Computed values

r2SCAN+U predicts that the protactinium uranium oxide PaU2O6 (Immm) has a net magnetic moment of 0.00 μB/atom.
DFT (r2SCAN) predicts that the hafnium platinum antimonide Hf3Pt4Sb4 (I-42m) has a net magnetic moment of 0.00 μB/atom.
r2SCAN+U predicts that CoSeO4·H2O (C2/c) has a net magnetic moment of 0.00 μB/atom.
DFT (r2SCAN) predicts that the barium zirconium phosphide Ba5Zr2P3 (P3m1) (remark: the magnetic order is undecided) has a net magnetic moment of 0.22 μB/atom.
DFT (r2SCAN) predicts that the hafnium cobalt germanide HfCoGe (P-62m) has a net magnetic moment of 0.00 μB/atom.
DFT (PBEsol) predicts that the Ti-Co compound TiCo5 (Cm) has a net magnetic moment of 0.85 μB/atom.
r2SCAN+U predicts that the nickel gallium oxide NiGaO3 (R3c) has a net magnetic moment of 0.20 μB/atom.
DFT (PBEsol) gives KNa2PO4 (Pna21) a net magnetic moment of 0.00 μB/atom.
r2SCAN+rVV10 gives the sodium manganese titanium telluride Na2Mn2TiTe6 (C2/m) a net magnetic moment of 0.74 μB/atom.
DFT (r2SCAN) predicts that the Sc-Co-Sn compound Sc5Co4Sn (P4/mmm) has a net magnetic moment of 0.17 μB/atom.
r2SCAN+U predicts that the nickel palladium platinum oxide NiPdPt2O6 (Cmmm) has a net magnetic moment of 0.00 μB/atom.
r2SCAN+rVV10 gives ScAs3Te6 (P21/m) a net magnetic moment of 0.00 μB/atom.
DFT (r2SCAN) predicts that the sodium copper zinc fluoride Na2CuZnF8 (Cmmm) has a net magnetic moment of 0.08 μB/atom.
DFT (r2SCAN) gives the rubidium potassium tungsten oxide RbKW2O6 (Fm-3m) a net magnetic moment of 0.00 μB/atom.
mBEEF predicts that Fe2Ni9Pb (P4/mmm) has a net magnetic moment of 0.97 μB/atom.
DFT (r2SCAN) gives Cs2CuH4F10 (P21/c) a net magnetic moment of 0.06 μB/atom.
DFT (r2SCAN) gives the calcium palladium tin oxide Ca7PdSn16O32 (Cm) (remark: the magnetic order is undecided) a net magnetic moment of 0.04 μB/atom.
MS-PBEl predicts that the Mn-Sn-Ni compound MnSnNi6 (P4/mmm) (superlattice with 1/1 periodicity) has a net magnetic moment of 0.78 μB/atom.
DFT (r2SCAN) gives the Sc-Zr-Zn-In compound ScZrZnIn (Pmmm) a net magnetic moment of 0.00 μB/atom.
DFT (r2SCAN) gives RaAu (Cmcm) a net magnetic moment of 0.00 μB/atom.
DFT (r2SCAN) gives the Sr-Ag compound Sr5Ag2 (C2/c) a net magnetic moment of 0.03 μB/atom.
r2SCAN+U gives the silver zinc cobalt fluoride Ag2ZnCoF6 (P21/c) a net magnetic moment of 0.00 μB/atom.
hybrid DFT (HSE06) gives CeHf7O16 (P1) a net magnetic moment of 0.00 μB/atom.
r2SCAN+U gives Ca2Mn2Si3O12 (I41/acd) a net magnetic moment of 0.00 μB/atom.
hybrid DFT (HSE06) predicts that the niobium vanadium fluoride NbVF6 (I4/mmm) (+2% (110) biaxial strain) has a net magnetic moment of 0.00 μB/atom.
HSE03 predicts that Co3Ni (R-3m) has a net magnetic moment of 1.65 μB/atom.
DFT (r2SCAN) predicts that the nickel tin silicide Ni6SnSi (P4/mmm) has a net magnetic moment of 0.04 μB/atom.
r2SCAN+rVV10 gives the barium yttrium gold selenide BaYAuSe3 (P21/m) a net magnetic moment of 0.00 μB/atom.
r2SCAN+U predicts that CaNiSbO(PO4)2 (Pnma) has a net magnetic moment of 0.00 μB/atom.
DFT (r2SCAN) gives the Co-Rh-Pt compound CoRh3Pt12 (P4/mmm) a net magnetic moment of 0.55 μB/atom.